r²SCAN predicts that hexagonal intermetallic CaAuIn [P63/mmc, No. 194] has an avg. Bader vol. (Ca) of 14.1 Å3, an avg. Bader vol. (Au) of 31.8 Å3 and an avg. Bader vol. (In) of 25.2 Å3.
r²SCAN predicts that cubic Ba2ScInO6 (barium scandium indium oxide) [Fm-3m, No. 225] has an avg. Bader vol. (Ba) of 22.9 Å3, an avg. Bader vol. (Sc) of 8.0 Å3, an avg. Bader vol. (In) of 10.8 Å3 and an avg. Bader vol. (O) of 14.0 Å3.
r2SCAN+rVV10 predicts that orthorhombic Ba5In2Sb6 (barium indium antimonide) [Pbam, No. 55] has an avg. Bader vol. (Ba) of 29.6 Å3, an avg. Bader vol. (In) of 28.0 Å3 and an avg. Bader vol. (Sb) of 48.3 Å3.
r²SCAN gives tetragonal intermetallic Ti4Co5Al [P4/mmm, No. 123] an avg. Bader vol. (Ti) of 9.7 Å3, an avg. Bader vol. (Co) of 16.8 Å3 and an avg. Bader vol. (Al) of 7.1 Å3.
r²SCAN predicts that tetragonal YTiAsO [P4/nmm, No. 129] has an avg. Bader vol. (Y) of 13.9 Å3, an avg. Bader vol. (Ti) of 12.4 Å3, an avg. Bader vol. (As) of 30.2 Å3 and an avg. Bader vol. (O) of 13.3 Å3.
r²SCAN predicts that orthorhombic intermetallic Cu7Zn2Ga2 [Imm2, No. 44] has an avg. Bader vol. (Cu) of 12.7 Å3, an avg. Bader vol. (Zn) of 12.5 Å3 and an avg. Bader vol. (Ga) of 13.2 Å3.
r2SCAN+U gives rhombohedral Ba2MnB6O12 [R-3, No. 148] an avg. Bader vol. (Ba) of 23.8 Å3, an avg. Bader vol. (Mn) of 10.2 Å3, an avg. Bader vol. (B) of 1.6 Å3 and an avg. Bader vol. (O) of 15.0 Å3.
r²SCAN gives trigonal HgVAsO6 [P312, No. 149] an avg. Bader vol. (Hg) of 17.6 Å3, an avg. Bader vol. (V) of 6.2 Å3, an avg. Bader vol. (As) of 5.8 Å3 and an avg. Bader vol. (O) of 12.4 Å3.
r²SCAN predicts that trigonal K2NaAg3(CN)6 [P-31m, No. 162] has an avg. Bader vol. (K) of 20.5 Å3, an avg. Bader vol. (Na) of 8.8 Å3, an avg. Bader vol. (Ag) of 25.4 Å3, an avg. Bader vol. (C) of 13.7 Å3 and an avg. Bader vol. (N) of 22.9 Å3.
r²SCAN gives monoclinic intermetallic MoCoNi4 [C2/m, No. 12] an avg. Bader vol. (Mo) of 12.9 Å3, an avg. Bader vol. (Co) of 10.7 Å3 and an avg. Bader vol. (Ni) of 11.0 Å3.
r²SCAN predicts that orthorhombic intermetallic Ca8Pd2Au3 [Cmmm, No. 65] has an avg. Bader vol. (Ca) of 16.7 Å3, an avg. Bader vol. (Pd) of 49.6 Å3 and an avg. Bader vol. (Au) of 42.6 Å3.
r²SCAN predicts that monoclinic MoCrC (molybdenum chromium carbide) [P21/c, No. 14] has an avg. Bader vol. (Mo) of 14.2 Å3, an avg. Bader vol. (Cr) of 10.5 Å3 and an avg. Bader vol. (C) of 9.9 Å3.
r²SCAN predicts that tetragonal intermetallic Ba2Ir3ZnSn4 [P-4m2, No. 115] has an avg. Bader vol. (Ba) of 25.2 Å3, an avg. Bader vol. (Ir) of 27.3 Å3, an avg. Bader vol. (Zn) of 17.7 Å3 and an avg. Bader vol. (Sn) of 22.1 Å3.
r²SCAN gives orthorhombic intermetallic YMgGaSn [Pmmm, No. 47] an avg. Bader vol. (Y) of 17.1 Å3, an avg. Bader vol. (Mg) of 8.0 Å3, an avg. Bader vol. (Ga) of 28.6 Å3 and an avg. Bader vol. (Sn) of 36.0 Å3.
r²SCAN predicts that Ru2B3 [P63/mmc] has an avg. Bader vol. (Ru) of 13.0 Å3 and an avg. Bader vol. (B) of 6.9 Å3.
r2SCAN+U gives CsK2UF6 [R3] an avg. Bader vol. (Cs) of 38.3 Å3, an avg. Bader vol. (K) of 20.1 Å3, an avg. Bader vol. (U) of 21.9 Å3 and an avg. Bader vol. (F) of 19.1 Å3.
r²SCAN gives monoclinic intermetallic Ag3Au4In2 [C2/m, No. 12] an avg. Bader vol. (Ag) of 16.7 Å3, an avg. Bader vol. (Au) of 20.4 Å3 and an avg. Bader vol. (In) of 16.3 Å3.
r2SCAN+rVV10 predicts that La7ReCl12 [R-3] has an avg. Bader vol. (La) of 23.7 Å3, an avg. Bader vol. (Re) of 35.9 Å3 and an avg. Bader vol. (Cl) of 35.5 Å3.
r²SCAN predicts that monoclinic Ag2Sb3S6 [C2/m, No. 12] has an avg. Bader vol. (Ag) of 18.2 Å3, an avg. Bader vol. (Sb) of 19.5 Å3 and an avg. Bader vol. (S) of 25.4 Å3.
r2SCAN+rVV10 predicts that Cs4Rb3TlI8 [R-3m] has an avg. Bader vol. (Cs) of 42.0 Å3, an avg. Bader vol. (Rb) of 30.8 Å3, an avg. Bader vol. (Tl) of 36.3 Å3 and an avg. Bader vol. (I) of 62.5 Å3.
r²SCAN gives Na5PS4Cl2 [Amm2] an avg. Bader vol. (Na) of 10.0 Å3, an avg. Bader vol. (P) of 10.5 Å3, an avg. Bader vol. (S) of 36.5 Å3 and an avg. Bader vol. (Cl) of 36.9 Å3.
r²SCAN predicts that monoclinic Fe8Co2Si (iron cobalt silicide) [C2/m, No. 12] has an avg. Bader vol. (Fe) of 11.2 Å3, an avg. Bader vol. (Co) of 11.7 Å3 and an avg. Bader vol. (Si) of 13.3 Å3.
r²SCAN gives monoclinic intermetallic Zr5Pt [Cm, No. 8] an avg. Bader vol. (Zr) of 21.1 Å3 and an avg. Bader vol. (Pt) of 26.9 Å3.
r²SCAN gives Mg3AuN [Pm-3m] an avg. Bader vol. (Mg) of 5.7 Å3, an avg. Bader vol. (Au) of 39.5 Å3 and an avg. Bader vol. (N) of 19.3 Å3.
r²SCAN gives tetragonal intermetallic LaAuAl6 [P4/mmm, No. 123] an avg. Bader vol. (La) of 23.8 Å3, an avg. Bader vol. (Au) of 37.3 Å3 and an avg. Bader vol. (Al) of 16.0 Å3.
r²SCAN predicts that tetragonal intermetallic CaSc2Au3 [P4/mmm, No. 123] has an avg. Bader vol. (Ca) of 14.0 Å3, an avg. Bader vol. (Sc) of 10.9 Å3 and an avg. Bader vol. (Au) of 29.4 Å3.
r²SCAN gives monoclinic intermetallic GdPaRh2 [P21/m, No. 11] an avg. Bader vol. (Gd) of 18.5 Å3, an avg. Bader vol. (Pa) of 20.5 Å3 and an avg. Bader vol. (Rh) of 23.7 Å3.
r²SCAN predicts that rhombohedral Rb2BaCr2O8 (rubidium barium chromium oxide) [R-3m, No. 166] has an avg. Bader vol. (Rb) of 23.3 Å3, an avg. Bader vol. (Ba) of 24.3 Å3, an avg. Bader vol. (Cr) of 7.1 Å3 and an avg. Bader vol. (O) of 16.4 Å3.
r²SCAN gives Ba2Au3SnGe4 [P-4m2] an avg. Bader vol. (Ba) of 25.7 Å3, an avg. Bader vol. (Au) of 25.9 Å3, an avg. Bader vol. (Sn) of 24.6 Å3 and an avg. Bader vol. (Ge) of 20.5 Å3.
r2SCAN+rVV10 gives cubic Rb6RaI8 (rubidium radium iodide) [Fm-3m, No. 225] an avg. Bader vol. (Rb) of 30.9 Å3, an avg. Bader vol. (Ra) of 34.2 Å3 and an avg. Bader vol. (I) of 63.2 Å3.
r²SCAN gives orthorhombic intermetallic Sc6IrPd5 [Cmmm, No. 65] an avg. Bader vol. (Sc) of 10.6 Å3, an avg. Bader vol. (Ir) of 27.4 Å3 and an avg. Bader vol. (Pd) of 24.1 Å3.
r²SCAN predicts that tetragonal intermetallic PdZnIn [I4/mmm, No. 139] has an avg. Bader vol. (Pd) of 18.3 Å3, an avg. Bader vol. (Zn) of 12.5 Å3 and an avg. Bader vol. (In) of 21.8 Å3.